PET-OMat-S (machine-learned potential) predicts that MoTiSiC3 (P3m1, no. 156) has a volume of the unit cell (12 atoms) of 146.0 Å³.

r²SCAN gives W7Ta24Sb (Fmmm, no. 69) a unit-cell volume (128 atoms) of 2250 Å³.

PBE+U predicts that BiCo4Li3O8 (C2/m, no. 12) has a unit cell volume (32 atoms) of 325.4 Å³.

PBEsol predicts that Cd3Be2STe4 (Imm2, no. 44) has a volume of the unit cell (Z = 2) of 532.8 Å³.

HSE06 gives Al3AgZr4 (Pmmm, no. 47) a cell volume of 155.4 Å³, a number of formula units Z of 1 and a volume per atom of 19.42 Å³.

PBE predicts that ZnCdMg2O4 (P4/mmm, no. 123) has a unit cell volume of 89.46 Å³, a number of formula units Z of 1 and a volume per atom of 11.18 Å³.

PBEsol predicts that KH2PO3Te (Cm, no. 8) has a volume of the conventional unit cell of 260.2 Å³ and a number of atoms in the cell of 16.

MACE-MPA-0 (machine-learned potential) predicts that MgInAlO4 (R3m) has a unit cell volume (hexagonal axes) of 242.3 Å³ and a number of formula units Z of 3.

r2SCAN+D3(BJ) predicts that Ge3SeS5 (R3) has a unit cell volume (hexagonal axes) of 545.0 Å³ and a number of atoms in the cell of 27.

r2SCAN+rVV10 gives FeCo2MnN (P4/mmm, no. 123) a volume of the conventional unit cell (5 atoms) of 53.44 Å³ and a volume per atom of 10.69 Å³.

PET-OMAD-S (machine-learned potential) predicts that V3Ti2HfN6 (C2/m, no. 12) has a volume of the unit cell (Z = 2) of 221.6 Å³.

LDA gives niobium phosphide (I41md, no. 109) a unit cell volume of 122.9 Å³ and a number of formula units Z of 4.

PBEsol gives bcc aluminum a unit-cell volume of 33.20 Å³ and a number of atoms in the cell of 2.

PBEsol gives NbLu2LaO7 (Cmcm, no. 63) a volume of the unit cell of 573.2 Å³ and a number of atoms in the cell of 44.

r2SCAN+rVV10 predicts that SnCdCu2Se3S (Cm, no. 8) has a unit cell volume of 373.1 Å³ and a number of formula units Z of 2.

PBEsol predicts that Co5AlNb2 (C222, no. 21) has a unit cell volume of 194.8 Å³ and a number of atoms in the cell of 16.

optB86b-vdW gives CuBa2TeO6 (C2/m, no. 12) a unit cell volume of 573.2 Å³ and a number of atoms in the cell of 40.

PET-MAD-S 1.6+D3(BJ) (machine-learned potential) gives Al2In2BAs5 (Cm, no. 8) a volume of the unit cell (Z = 2) of 448.4 Å³.

HSE06 gives GaGeBi (R-3m, no. 166) a conventional cell volume (hexagonal axes, 18 atoms) of 522.1 Å³ and a volume per atom of 29.01 Å³.

PBEsol predicts that zinc-blende Si0.5Ge0.5 has a volume of the unit cell of 171.6 Å³ and a number of atoms in the cell of 8.

r²SCAN gives CrB-type YGe a conventional cell volume of 181.8 Å³ and a number of formula units Z of 4.

LDA predicts that ordered BeGeP0.5Sb0.5As (C2, no. 5) has a unit cell volume (16 atoms) of 315.4 Å³.

PBE predicts that hexagonal close-packed yttrium has a conventional cell volume (2 atoms) of 65.64 Å³ and a volume per atom of 32.82 Å³.

r²SCAN gives Hg6Pd (R-3m, no. 166) a volume of the unit cell (hexagonal axes) of 606.3 Å³, a number of formula units Z of 3 and a volume per atom of 28.87 Å³.

OFR2 predicts that Hf4Sb2AsP (P-3m1, no. 164) has a unit cell volume of 165.5 Å³ and a number of formula units Z of 1.

PBEsol predicts that Al2Pt2Ba (I4/mmm, no. 139) has a unit cell volume of 206.7 Å³ and a number of atoms in the cell of 10.

PBE gives PbSO3 (P21/m) a unit cell volume of 155.0 Å³ and a number of atoms in the cell of 10.

PBE predicts that MoTiGe2 (P-6m2, no. 187) has a conventional cell volume of 64.50 Å³, a number of atoms in the cell of 4 and a volume per atom of 16.12 Å³.

MACE-MPA-0 (machine-learned potential) predicts that InLa2Ge2 (P4/mbm, no. 127) has a volume of the unit cell (Z = 2) of 264.2 Å³.

PBEsol predicts that HfTiCN (P3m1, no. 156) has a cell volume V (Z = 1) of 44.65 Å³ and a volume per atom of 11.16 Å³.

r²SCAN predicts that Sc2Ba2O5 (C2/m, no. 12) has a cell volume of 297.7 Å³ and a number of formula units Z of 2.

PET-MAD-S 1.6 (machine-learned potential) predicts that Ag2SiS3 (Cmc21, no. 36) has a unit cell volume (24 atoms) of 510.6 Å³ and a volume per atom of 21.27 Å³.